Simulation summary

Crystal	Space group	Functional	Remark	Result
Cd1 F6 U1	P2<sub>1</sub>/m	DFT (r2SCAN)	-	magnetic moment 0.00 μB per formula unit
In1 Mo1 S2	P-6m2	DFT (r2SCAN)	-	total spin moment 0.00 μB per formula unit
tetragonal BaTiO<sub>3</sub>	-	r2SCAN+rVV10	-	total spin moment 0.00 μB per formula unit
Cu16 Ga1 O24 Sr7	P1	r2SCAN+U	the magnetic order is undecided	magnetic moment 1.00 μB per formula unit
Ga3 Pt5	Cmmm	DFT (PBE)	-	magnetic moment 0.00 μB/formula unit
B2 Bi2 O3 Te3	R32	r2SCAN+rVV10	-	magnetic moment 0.00 μB/formula unit
Al3 Au3 Sr1	Pmmn	DFT (r2SCAN)	-	magnetic moment 0.00 μB/formula unit
Au1 Cd2 Hg1 O4	C2/m	DFT (r2SCAN)	-	total spin moment per formula unit 0.00 μB
zinc-blende FeO	F-43m	DFT (PBEsol)	not the ground state	total spin moment 3.93 μB per formula unit
Nd2 Ni12 P7	P-6	DFT (r2SCAN)	4f moments left out	total magnetic moment per formula unit 0.00 μB
Fe2Co2PtNi	P-3m1	DFT (PBEsol)	another spin order may be lower	net moment 9.67 μB/formula unit
Ge2 K4 Te1	Fd-3m	r2SCAN+rVV10	-	magnetic moment 0.00 μB/formula unit
Rb2NaMnF6	I4/mmm	hybrid DFT (HSE06)	-	total magnetic moment 4.0 μB/formula unit
Cr3 N2	I4/mmm	DFT (r2SCAN)	-	magnetic moment per formula unit 2.04 μB
Au4 Ba1 K2	R-3m	DFT (r2SCAN)	-	net magnetic moment 0.00 μB/formula unit
F48 Nb1 Pd8 Pt7	R-3	r2SCAN0	the magnetic order is undecided	total spin moment 15.00 μB/formula unit